Ti5VPd4 (P4/mmm); r2SCAN; optical reflectivity R at 450 nm 46 %; optical reflectivity R at 550 nm 52 %; optical reflectivity R at 633 nm 57 %; optical reflectivity R at 650 nm 59 %
CuO (copper(II) oxide) (#87), point defect H_{i}[0], 32-atom cell; HSE06; electronic DOS in a window of about ±0.4 eV centered on the Fermi energy 0.364 states/eV per atom